- ScCo2Zn4 (I4/mmm, tetragonal): r2SCAN+SOC Co orbital magnetic moment (spin quantization axis along [110]) 0.081 μ_B
- Ti2Co4Al3 (P-3m1): r2SCAN+SOC titanium orbital moment m_orb for S ∥ a -0.008 μ_B
- PdCrSbO6 (P42nm, tetragonal): r2SCAN+SOC Pd orbital moment for magnetization along the c axis 0.000 μ_B, Cr orbital moment for magnetization along the c axis -0.021 μ_B, palladium orbital moment m_orb for S ∥ a 0.003 μ_B, chromium orbital moment m_orb for S ∥ a -0.025 μ_B
- Co4Ir (I4/m, tetragonal): r2SCAN+SOC Co orbital moment for magnetization along the c axis 0.077 μ_B, cobalt orbital moment m_orb for S ∥ a 0.077 μ_B
- Fr2LiGdBr6 (Fm-3m, cubic): r2SCAN+SOC gadolinium orbital moment m_orb for S ∥ a 0.016 μ_B
- MnFeIrAl (F-43m, cubic): r2SCAN+SOC Ir orbital magnetic moment (spin quantization axis along [110]) -0.004 μ_B
- VPd6Bi (P4/mmm, tetragonal): r2SCAN+SOC vanadium orbital moment m_orb for S ∥ a 0.057 μ_B, bismuth orbital moment m_orb for S ∥ a -0.003 μ_B
- NaFeN (P21/c): r2SCAN+SOC Fe orbital magnetic moment (spin quantization axis along [1 0 −2]) 0.038 μ_B, N orbital magnetic moment (spin quantization axis along [1 0 −2]) 0.003 μ_B, orbital moment μL of Fe for b-axis magnetisation 0.027 μ_B, orbital moment μL of N for b-axis magnetisation -0.001 μ_B